First-principles data

Q: What does r2SCAN give for hexagonal Zr5Sb3 (P63/mcm, hexagonal)?
A: The zirconium 4d density of states at the Fermi energy per eV per zirconium atom is 0.97, the antimony 5s density of states at the Fermi energy per eV per antimony atom is 0.009 and the antimony 5p density of states at the Fermi energy per eV per antimony atom is 0.086.

Task: estimate the r2SCAN+U result for triclinic Na3MgMn2O6 (P1, triclinic).
Answer: average electron effective mass 4.40 mₑ

Q: What does r2SCAN give for orthorhombic Ru4NiPdAl4 (Amm2, orthorhombic) (uniaxial [001] strain of -1.5%)?
A: The lowest zone-center optical phonon frequency (negative if imaginary) is -46.77 cm⁻¹.

Q: What does r2SCAN+rVV10 give for trigonal CsRbNaP (P-3m1, trigonal)?
A: The shortest Na–P bond length is 3.05 Å, the shortest Rb–Na bond length is 3.51 Å and the shortest Cs–P bond length is 3.62 Å.

Task: estimate the r2SCAN+rVV10 result for orthorhombic Y5Bi4Te (Immm, orthorhombic).
Answer: unscreened plasma energy of the conduction electrons 3.10 eV, lowest of the three principal unscreened plasma energies 3.00 eV, first (lowest) plasmon energy 0.79 eV, transparency window width above the plasmon energy 0.00 eV, total solar absorptance of an opaque surface 61 % and fraction of daylight transmitted by a 10-nm-thick film 33 %

Task: estimate the r2SCAN-L result for BaGeP (P-6m2).
Answer: formation energy per atom -0.65 eV/atom

Task: estimate the r2SCAN result for rhombohedral double perovskite Ba2BiTaO6.
Answer: m_e* (∥ ab) 0.58 mₑ and c-axis electron effective mass 0.53 mₑ

Task: estimate the r2SCAN+rVV10 result for monoclinic CsHg2Cl5 (P21/m, monoclinic).
Answer: Cs-site V_zz 1.34 ×10²¹ V/m², asymmetry parameter η of the Cs EFG tensor 0.09, Cs quadrupolar coupling constant C_Q (absolute value) 0.111 MHz and frequency of the uppermost Cs NQR line 0.024 MHz

Q: What does SevenNet-l3i5 (machine-learned potential) give for tetragonal CuAgB2F10 (P4, tetragonal)?
A: The largest normal-mode wavenumber at the simulation cell's Brillouin-zone center is 989.5 cm⁻¹.

Q: What does r2SCAN give for orthorhombic RhTaO4 (Cmmm, orthorhombic)?
A: The N(E_F) is 0.038 per eV per atom.

Q: What does r2SCAN give for cubic MgTi3C (Pm-3m, cubic)?
A: The elastic stiffness constant C11 is 299 GPa, the elastic stiffness constant C12 is 60.0 GPa and the elastic stiffness constant C44 is 97.8 GPa.

Task: estimate the r2SCAN result for a monoclinic YSc2Zr2N5(201) slab (C2/m, monoclinic).
Answer: specific surface energy 1.80 J/m^2

Task: estimate the HSE06 + SOC result for hole-type charge carriers in baddeleyite-type TiO2.
Answer: Seebeck coefficient S at T = 600 K and doping concentration 1e+18 cm⁻³ 751 uV/K, Seebeck coefficient S at T = 600 K and doping concentration 1e+19 cm⁻³ 553 uV/K, Seebeck coefficient S at T = 600 K and doping concentration 1e+20 cm⁻³ 357 uV/K and Seebeck coefficient S at T = 600 K and doping concentration 1e+21 cm⁻³ 174 uV/K

Q: What does r2SCAN give for monoclinic La2IrAgIn (P21/m, monoclinic)?
A: The reflectivity (450 nm) is 47 %, the reflectivity (550 nm) is 51 %, the reflectivity (633 nm) is 50 % and the reflectivity (650 nm) is 50 %.

Task: estimate the r2SCAN+rVV10 result for monoclinic Ag2U3S8 (C2/m, monoclinic).
Answer: N_V (300 K) 1.9e+20 cm^-3, ΔE to next VB (same spin) 0.38 eV and separation of the valence-band edges of the two spin channels 0.41 eV

Task: estimate the r2SCAN+rVV10 result for the Cs(100) (Im-3m)/PtGe2(101) (Pnnm) interface.
Answer: work per unit area to separate the interface into two free surfaces 1.13 J/m^2, shortest nearest-neighbour distance across the interface 3.46 Å and contact potential difference -2.75 eV

Task: estimate the r2SCAN result for tetragonal TiNb2Zn (P4mm, tetragonal).
Answer: mean Bader effective charge Q_B of Ti 0.96 e, mean Bader effective charge Q_B of Nb -0.05 e and mean Bader effective charge Q_B of Zn -0.86 e

Q: What does r2SCAN give for trigonal TiNbC (P3m1, trigonal)?
A: The mean atomic volume is 13.6 Å³/atom.

Task: estimate the LDA result for monoclinic Mg2Zn2STe3 (Cm, monoclinic) (remark: doubtful: it includes the strain energy of another functional's geometry).
Answer: formation energy per atom -0.70 eV/atom

Q: What does r2SCAN give for orthorhombic WRh5 (Cmmm, orthorhombic)?
A: The mean Bader effective charge Q_B of W is 1.19 e and the mean Bader effective charge Q_B of Rh is -0.24 e.

Task: estimate the r2SCAN+U result for tetragonal NiW2O6 (P42/mnm, tetragonal).
Answer: mean atomic volume 10.8 Å³/atom

Q: What does LDA give for rhombohedral RbBrCl2 (R-3m, rhombohedral) (-2% isotropic strain within the (0001) plane)?
A: The directionally averaged hole effective mass (harmonic mean) is 2.041 mₑ, the E_strained − E_unstrained is 3.614 meV/atom and the mean in-plane stress σ_∥ (positive = tensile) is -1.163 GPa.

Task: estimate the r2SCAN+U result for a random solid solution of CaFe0.75V0.25O3 (Pnma, orthorhombic).
Answer: average magnitude of the local Fe spin moment (atomic spheres) 3.61 μ_B, average magnitude of the local V spin moment (atomic spheres) 0.08 μ_B and average magnitude of the local O spin moment (atomic spheres) 0.08 μ_B

Q: What does r2SCAN give for the neutral point defect V_Ti in orthorhombic Ti3SnC (Cmcm, orthorhombic) (Wyckoff position 8f (0, 0.38, 0.04), in the Ti-rich limit)?
A: The formation enthalpy is 3.45 eV.

Q: What does r2SCAN give for Ca2Pt5Cu2In (P4/mbm)?
A: The L* (CIELAB colour) is 80, the CIELAB red-green coordinate a* is 0.00, the CIE b* is 2 and the CIE 1976 a,b chroma is 2.

Q: What does r2SCAN+rVV10 give for Pt3CuGe4 (Pm)?
A: The magnetic moment per atom is 0.00 μB per atom.

Task: estimate the r2SCAN+U result for a random solid solution of LaRh0.75V0.25O3 (Pnma, orthorhombic).
Answer: mixing energy -0.4 meV/atom, Ω (regular solution model) -0.012 eV per shared site, ρ_calc 7.39 g/cm³ and deviation from Vegard's law, (V − V_Vegard)/V_Vegard 0.1 %

Q: What does r2SCAN+rVV10 give for La2SnTe5 (Pbam)?
A: The worst-axis ρ_0λ is 209 ×10⁻¹⁶ Ω m².

Task: estimate the r2SCAN+rVV10 with HSE06 band edges result for the point defect V_F in monoclinic BaTe2F10 (C2/c, monoclinic) (Wyckoff position 8f (0.17, 0.1, 0.46), at the chemical potential limit most favorable to the defect) (remark: further charges may be stable).
Answer: defect formation energy at mid-gap 1.00 eV

Task: estimate the r2SCAN result for tetragonal Sc5MgGa4 (P4/mmm, tetragonal).
Answer: number of 3d electrons per scandium atom in filled states 2.0, occupied Sc 3d band center relative to the Fermi level -1.71 eV, number of 4s electrons per gallium atom in filled states 1.2, occupied Ga 4s band center relative to the Fermi level -6.72 eV, number of 4p electrons per gallium atom in filled states 2.4 and occupied Ga 4p band center relative to the Fermi level -2.62 eV

Q: What does r2SCAN give for monoclinic Ca4Rh3 (C2/c, monoclinic)?
A: The worst-axis ρ_0λ is 42.3 ×10⁻¹⁶ Ω m².

Q: What does r2SCAN give for tetragonal Pd4Ag3Sb (I4/mmm, tetragonal)?
A: The absorption cross section per particle volume (C_abs/V) for a small sphere immersed in water, 400 to 700 nm is 21 μm²/μm³ and the absorption cross section per particle volume (C_abs/V) for a small sphere immersed in water, 700 to 1350 nm is 5.5 μm²/μm³.